Al4 Ge2 La2 Rh1 [I4/mmm] | PBEsol | cell volume V: 366.9 Å³ | number of atoms in the cell: 18
In3As2Sb [I-4m2] | LDA | conventional cell volume (Z = 2): 353.9 Å³
Ba1 Cs3 F5 [I4/mcm] | r2SCAN | unit-cell volume: 916.6 Å³ | number of atoms in the cell: 36 | volume per atom: 25.46 Å³
ScAlO3 perovskite [Pnma] | r2SCAN+D3(BJ) | unit cell volume (Z = 4): 183.8 Å³